Calculated properties

Formula & Symmetry & Case & Method & Result \\
\hline
Li$_{2}$Be$_{3}$S$_{4}$ & P$\bar{4}$m2 & phosphorus-on-sulfur substitution (P$_{S}$) & r²SCAN, against HSE06's band edges & defect's donor level, below the conduction-band bottom 3.45 eV; dopant's acceptor level above the valence-band top 0.68 eV; defect's deepest level, from the nearer band edge 0.68 eV \\
chalcopyrite silver aluminum disulfide & I$\bar{4}$2d & phosphorus-on-sulfur substitution (P$_{S}$) & r²SCAN, against HSE06's band edges & defect's donor level, below the conduction-band bottom 2.69 eV; dopant acceptor level above the valence-band top 1.55 eV; defect's deepest level, from the nearer band edge 1.55 eV \\